Computed values

Crystal	Method	Remark	Result
monoclinic Sc2Si2O7 (010)/rhombohedral MgPdF6 (21-3-2) heterostructure	r2SCAN+rVV10 with HSE06 band edges	-	VBM of Sc2Si2O7 relative to MgPdF6 2.53 eV; CBM of Sc2Si2O7 relative to MgPdF6 4.68 eV
cubic GaP (110)/cubic CuBr (110) heterostructure	r2SCAN+rVV10	not checked against measurements	VBM of GaP relative to CuBr -0.67 eV; CBM of GaP relative to CuBr 0.24 eV
P42/mnm CoF2(100) on Fd-3m Si(111), fit 3	r2SCAN+rVV10 with HSE06 band edges	-	VBM of CoF2 relative to Si -2.42 eV; CBM of CoF2 relative to Si 1.43 eV
F-43m ZnTe(100) on R-3m BaNiF6(11-20)	r2SCAN+rVV10 with HSE06 band edges	-	VBM of ZnTe relative to BaNiF6 3.65 eV; CBM of ZnTe relative to BaNiF6 1.70 eV